When ordered Mg0.5Zn1.5Ag (C2/m) is calculated with r²SCAN, the energy above hull (E_hull) is 48 meV per atom, the cohesive energy of the solid is 2.04 eV/atom, the electronic density of states at the Fermi level N(E_F) is 0.23 per eV per atom, the bare linear specific-heat coefficient γ_b is 1.65 mJ/(mol K²) and the density ρ is 7.61 g/cc.